Simulation summary

r²SCAN+rVV10 predicts that AuY$_4$Te$_3$ in Cmmm has an absorption of a small sphere in water (400 to 700 nm) of 18 μm²/μm³ and an absorption of a small sphere in water (700 to 1350 nm) of 12 μm²/μm³.
r²SCAN gives Cu$_3$Ca$_4$Si in Pmm2 a unscreened plasma energy of free electrons of 3.33 eV, a least unscreened plasma energy over polarisations of 2.01 eV, a lowest plasmon of 10.89 eV, a plasmonic quality −ε1/ε2 at 633 nm of 0.41, a sunlight absorbed by an opaque piece of 43 % and a daylight through a 10 nm film of 42 %.
r²SCAN+rVV10 predicts that ZnCaBaSb$_2$ in Cmc2$_1$ has a formation energy of -1.04 eV per atom.
r²SCAN+rVV10 gives Cu$_2$Cs$_2$GeBr$_6$ in C2/m an energy above hull of 45 meV/atom, a cohesive energy of 3.10 eV/atom and a density of 4.53 g/cm³.
r²SCAN+rVV10 predicts that InRbI$_4$ in R3c has a gap slope with pressure of -134 meV/GPa, a calculated gap slope with log volume of 1.20 eV, a calculated least direct gap slope with log volume of 1.20 eV and a hydrostatic bulk modulus of 9.0 GPa.
GGA-PBEsol predicts that Ba4Bi2O in I4mm has a lowest optical phonon at the zone centre (negative if imaginary) of 42.70 cm⁻¹, a mean lattice thermal conductivity at 300 K of 1.128 W/(m K), a lattice thermal conductivity across the c axis at 300 K of 1.369 W/(m K), a lattice thermal conductivity along the c axis at 300 K of 0.647 W/(m K) and a mean lattice thermal conductivity at 300 K with a single isotope of each element of 1.130 W/(m K).
r²SCAN+SOC gives electrons in strontium tantalum gallium silicate in P321 a Seebeck coefficient at 900 K (doping 1e+18 per cm³) of -641 μV/K, a Seebeck coefficient at 900 K (doping 1e+19 per cm³) of -444 μV/K, a Seebeck coefficient at 900 K (doping 1e+20 per cm³) of -254 μV/K and a Seebeck coefficient at 900 K (doping 1e+21 per cm³) of -97 μV/K.
r²SCAN+U gives Co$_4$MgO$_8$ in C2/m a field gradient Vzz (Mg) of 0.27 ×10²¹ V/m², a field gradient's asymmetry (Mg) of 0.36, a quadrupole coupling size (Mg) of 1.28 MHz and a highest NQR line (Mg) of 0.375 MHz.
r²SCAN+rVV10 predicts that Pd$_2$CoRhAs$_2$ in P$\bar{4}$m2 has a formation energy of -0.38 eV per atom.
r²SCAN+rVV10 gives InZnYSe$_3$ in Pnma a mean Bader basin volume (Y) of 14.9 Å³, a mean Bader basin volume (Zn) of 13.8 Å³, a mean Bader basin volume (In) of 28.3 Å³ and a mean Bader basin volume (Se) of 33.3 Å³.
r²SCAN gives LaTeO$_4$F in C2/m a field gradient Vzz (La) of -8.58 ×10²¹ V/m², a field gradient's asymmetry (La) of 0.07, a quadrupole coupling size (La) of 42.7 MHz, a highest NQR line (La) of 9.16 MHz, a field gradient Vzz (Te) of 7.18 ×10²¹ V/m² and a field gradient's asymmetry (Te) of 0.65.
r²SCAN+U gives AlV2O4 in I41/amd a states at the Fermi level of 0.12 per eV per atom.
vdW-DF3-opt2 predicts that NaSe$_2$F$_2$ in C2/m has a volume of 18.3 Å³ per atom.
PET-OMAD-S (machine-learned potential) gives Au$_2$Pd$_5$Te in I4/mmm a formation energy of -0.17 eV per atom.
r²SCAN predicts that behierite (tantalum orthoborate) has a shear modulus of 171 GPa and a Young's modulus of 432 GPa.
r²SCAN predicts that the crystalline PtTc–a-HfO$_2$ interface, interfacial oxygen 2 nm⁻² (remark: a learned potential made the glass; this method failed its lab check) has an effective work function of 5.006 eV.
r²SCAN+SOC predicts that holes in SnCaSr$_2$Se$_4$ in P2/m has a highest power factor over relaxation time (with a coefficient of at least 100 microvolt per K, 300 K) of 7.2 ×10¹⁰ W/(m K² s).
r²SCAN predicts that Fe$_4$MnTa in F$\bar{4}$3m has an interband ε2 (0.5 eV) of 31, an interband ε2 (0.75 eV) of 58, an interband ε2 (1 eV) of 51, an interband ε2 (1.25 eV) of 42, an interband ε2 (1.5 eV) of 34 and an interband ε2 (2 eV) of 32.
r²SCAN+rVV10 with HSE06 band edges predicts that the Zn$_2$V$_2$O$_7$(110)/rhombohedral MoS$_2$(0001) heterojunction has a valence offset (film less substrate) of -2.43 eV and a conduction offset (film less substrate) of -0.388 eV.
r²SCAN gives CuRu$_3$Sc$_2$ in R$\bar{3}$m a density of 8.01 g/cm³.
r²SCAN predicts that V4WS8 in P63/mmc has a plasma frequency of 0.45 eV, a rms Fermi velocity of 1.44 ×10⁵ m/s, a resistivity times mean free path of 422 ×10⁻¹⁶ Ω m², a lowest plasma frequency of 0.42 eV, a highest plasma frequency of 0.46 eV and a resistivity times mean free path along best axis of 410 ×10⁻¹⁶ Ω m².
r²SCAN gives ZnIr$_2$RuMg$_2$Y$_3$ in Amm2 a bulk modulus of 102 GPa.
r²SCAN+rVV10 gives Np$_2$AcTl$_3$Te$_6$ in C2/m an electron effective mass of 1.20 electron masses.
r²SCAN+rVV10 shifted to the HSE06 gap gives CdH2Cl2 in C2/m a refractive index at long wavelengths of 1.68, an electronic permittivity of 2.83, a refractive index at 589 nm of 1.71, a birefringence at long wavelengths of 0.059, a birefringence at 589 nm of 0.062 and a Abbe number of 39.